{"formula": "amorphous Ge19As17Se64", "xc": "r2SCAN+rVV10", "remark": "a learned potential made the glass", "vibrational entropy at 300 K [k_B per atom]": 4.88, "energy of zero-point motion [meV atom⁻¹]": 27.9}